DFT results

Task: estimate the r²SCAN+rVV10 result for AgTlCs₂F₆ [Fm-3m].
Answer: density 6.12 g/cm³ and cohesive energy 3.60 eV/atom

Task: estimate the r2SCAN result for Hg₃Te₂ [P-3m1].
Answer: volume 36.9 Å³ per atom

Q: What does PET-OMat-S (machine-learned potential) give for Hf₂Ni₃S₂ [R-3m]?
A: The elastic constant C44 is 52.68 GPa, the Poisson's ratio (Hill average) is 0.332, the longitudinal speed of sound in a polycrystal is 4.606 km/s, the transverse speed of sound in a polycrystal is 2.310 km/s and the elastic Debye temperature is 314.6 K.

Task: estimate the PBEsol result for SnCuLu [P6₃mc].
Answer: phonon-limited resistivity at 300 K 16.6 μΩ cm

Task: estimate the r2SCAN result for Sn₂InCsS₆ [P-31m].
Answer: calculated least direct gap 2.19 eV

Q: What does r²SCAN+rVV10 give for PbI₂ [P4₂/mnm]?
A: The density is 5.60 g/cm³, the energy above competing phases is 57 meV/atom and the cohesive energy is 2.68 eV/atom.
As measured, PbI2 (P-3m1) has a density of 6.16 g/cm³ (specific gravity) and a cohesive energy of 139.7 kcal/mol.

Q: What does r2SCAN give for NiFe2TiO6 [R3]?
A: The density is 5.21 g/cm³ and the cohesive energy is 5.62 eV/atom.

Task: estimate the r²SCAN+rVV10 result for an ultrathin sheet of WTaS₄ [Cm] (2 layers).
Answer: cleavage energy 0.40 J/m²